Within PET-OMat-S (machine-learned potential), HgAg2Br2I2 [P1, No. 1] is found to have a volume of the unit cell of 260.5 Å³ and a number of formula units Z of 1.
Within optB88-vdW, Zn3BeSTe3 [R3m, No. 160] is found to have a unit cell volume (hexagonal axes, Z = 3) of 607.0 Å³ and a volume per atom of 25.29 Å³.